r²SCAN predicts that yttrium palladium arsenide (YPd$_{5}$As) (P4/mmm) has an energy above the convex hull of 0.0 meV/atom, a cohesive energy E$_{c}$ of 4.65 eV per atom, a total density of states (TDOS) at E$_{F}$ of 0.30 per eV per atom, a γ$_{bare}$ of 4.97 mJ/(mol K²) and a theoretical density of 9.77 g/cm³.

r²SCAN predicts that CaZrIr$_{2}$ intermetallic (P4/mmm) has an energy above the convex hull of 11 meV/atom, a cohesive energy E$_{c}$ of 6.22 eV per atom, a total density of states (TDOS) at E$_{F}$ of 0.31 per eV per atom, a γ$_{bare}$ of 2.92 mJ/(mol K²), a theoretical density of 11.37 g/cm³ and a formation enthalpy with spin-orbit coupling of -0.693 eV per atom.